Computed values

La5Al2Sb (I4/mcm)
functional: DFT (r2SCAN)
remark: metallic, and in good metals electrons carry most of the heat
Pugh ratio (K/G): 2.38
longitudinal wave speed cL: 3.53 km/s
shear wave velocity: 1.83 km/s
vm: 2.05 km/s
Debye temperature: 193 K
κL,min: 0.40 W m-1 K-1

FrHg5Cl11 (C2/m)
functional: r2SCAN+rVV10
energy above the hull (EAH): 0.0 meV per atom
crystal density: 5.62 g/cm3
ΔEf with SOC: -1.032 eV/atom

Co4SnSe8 (F-43m)
functional: r2SCAN shifted to the HSE06 gap
α at 589 nm (direct transitions only): 49 per μm
maximum theoretical PV efficiency for a 0.5-micrometer-thick absorber (direct absorption only): 12.4 %

CuSn (Cmcm)
functional: DFT (r2SCAN)
reflectance at 450 nm: 70 %
reflectance at 550 nm: 72 %
reflectance at 633 nm: 75 %
reflectance at 650 nm: 75 %

In2TiBr2Cl4 (C2/m)
functional: r2SCAN+U+rVV10
average volume per atom: 26.9 Å3/atom

Al2BAs3 (Imm2), (100) surface, 11.2 Å film
functional: PBEsol+D3(BJ)
CBM depth below vacuum: 4.40 eV

InP(110) (F-43m) with an YB2(10-11) (P6/mmm) overlayer
functional: r2SCAN+rVV10
remark: this method failed a lab check: work of separation
W_sep: 1.69 J m⁻²

Ag3SbSe2S2 (C2), n-type carriers
functional: HSE06 + SOC
peak thermoelectric power factor per relaxation time at 300 K: 1.8 ×10¹⁰ W/(m K² s)
peak thermoelectric power factor per relaxation time at 600 K: 6.2 ×10¹⁰ W/(m K² s)
peak thermoelectric power factor per relaxation time at 900 K: 14 ×10¹⁰ W/(m K² s)

BeMg3SeTeS2 (Cm), +1.6% axial strain along [010] at fixed cross-section
functional: PET-OMat-S+D3(BJ) (machine-learned potential)
E_strained − E_unstrained: 1.571 meV per atom
tension-positive uniaxial stress: 1.336 GPa

LiGeCl3 (R3m)
functional: r2SCAN+rVV10
me* (DOS): 2.6 m0
conduction-band effective DOS at 300 K: 1.1e+20 per cm³
ΔE to next CB: 0.55 eV
effective mass of holes: 4.4 m0
valence band DOS mass: 12 m0
NV (300 K): 1e+21 per cm³

TiRhCu2 (110) surface (P4mm)
functional: r2SCAN+rVV10
electron work function: 4.72 eV

BaZnPF (P4/nmm), V_F
functional: r2SCAN with HSE06 band edges
donor level (+/0) above Ev: 1.21 eV
donor level (+/0) below Ec: 0.01 eV

Mg(BF4)2 (magnesium fluoroborate) (C2/m)
functional: r2SCAN+rVV10
me* (DOS): 0.63 m0
conduction-band effective DOS at 300 K: 1.3e+19 per cm³
ΔE to next CB: 4.01 eV
effective mass of holes: 15 m0
valence band DOS mass: 12 m0
NV (300 K): 1.1e+21 per cm³

MoRe2As7 (Cmce)
functional: r2SCAN+rVV10
crystal density: 9.77 g/cm3
E_hull (compound itself excluded from the hull): -55 meV per atom
cohesive energy per atom: 4.56 eV/atom

Ba3InGe (Fmmm)
functional: DFT (r2SCAN)
average Bader charge of Ba: 1.08 e
average Bader charge of In: -1.43 e
average Bader charge of Ge: -1.81 e

Mn2Rh3Ge (P-3m1)
functional: hybrid DFT (HSE06)
density of electronic states g(E) within roughly 0.2 eV on either side of the Fermi level: 0.177 states/eV per atom
spin polarization near EF: 16.68 %
highest spin moment of any atom: 4.177 μB

CoRuS4 (P21/c)
functional: r2SCAN + SOC
spin-only saturation magnetization μ₀M_s: 0.13 T

Fm-3m Pt(110) on P63/mmc RhTe(10-10)
functional: r2SCAN+rVV10
W_sep: 2.47 J m⁻²
shortest interfacial contact distance: 2.68 angstrom
contact potential: 0.61 eV

Sb2AsP (Pm)
functional: r2SCAN+rVV10
optical absorption per unit volume of a small spherical particle in water between 400 and 700 nm: 7.8 μm²/μm³
optical absorption per unit volume of a small spherical particle in water between 700 and 1350 nm: 2.5 μm²/μm³

Ta5VCo10 (Immm)
functional: hybrid DFT (HSE06)
total magnetic moment per atom: 0.54 μB/atom

Ti50Cu29B21 glass
functional: DFT (r2SCAN)
remark: a learned potential made the glass
KG electrical resistivity at 300 K: 197 μΩ cm

amorphous Si33.33O66.67, Ag_i, mean of the individual site values
functional: DFT (r2SCAN)
remark: the same calculation in HSE06 failed its lab check; a learned potential made the glass
donor level (+/0) above Ev: 4.07 eV
acceptor level (0/−) above Ev: 5.32 eV

Li3NiFeSc3O8 (R-3m)
functional: r2SCAN+U
largest local moment: 3.41 μB
magnetization: 0.15 T
FM stabilisation energy against the most favourable competing order: -92 meV per magnetic atom

La3Al4 (Cmcm)
functional: DFT (r2SCAN)
energy above the hull (EAH): 73 meV per atom
cohesive energy per atom: 4.16 eV/atom
crystal density: 4.66 g/cm3

CaRh3Ga2 (P6/mmm), at the lattice parameters of LaRh3Ga2
functional: DFT (r2SCAN)
remark: doubtful
density of electronic states g(E) within roughly 0.2 eV on either side of the Fermi level: 0.501 states/eV per atom

Ga3Al3P2Sb4 (P3m1), [11-20] axis strained uniaxially by +0.75%
functional: hybrid DFT (HSE06)
calculated smallest direct gap: 0.177 eV

ordered InTe0.5Se0.5 (I41/amd)
functional: r2SCAN+rVV10
density of states at the Fermi energy including spin-orbit interaction: 0.45 per eV per atom

Mg5Pt6Ge (Cmmm)
functional: DFT (r2SCAN)
partial DOS of Pt 5d states at EF per eV and Pt atom: 0.15
partial DOS of Ge 4s states at EF per eV and Ge atom: 0.076
partial DOS of Ge 4p states at EF per eV and Ge atom: 0.40

Mg2Zn2InNS4 (100) surface (Pca21)
functional: DFT (r2SCAN)
γ_surf: 0.62 J m⁻²

Be2H3BO5 (P1), neutral H vacancy (site 1 of 3), 33-atom cell
functional: rVV10
net magnetic moment of the simulation cell (spin only): 1 μB

La2NiSb4 (P-4m2)
functional: DFT (r2SCAN)
temperature coefficient of resistance (TCR) at 300 K: 0.35 % per K
ρ(77 K): 7.7 μΩ cm
lowest 8 nm nanowire resistivity among the three axes at 300 K: 41 μΩ cm
current-weighted electron mean free path at 300 K: 5.2 nm
Drude scattering time τ at 300 K: 9.7 fs
electronic thermal conductivity LσT at 300 K (Wiedemann–Franz): 19 W m-1 K-1

chalcopyrite AgInSe2 (I-42d), +1% biaxial strain in the (110) plane
functional: hybrid DFT (HSE06)
calculated E_gap: 0.95 eV
experimental value: unstrained AgInSe2 (I-42d): band gap 1.2 eV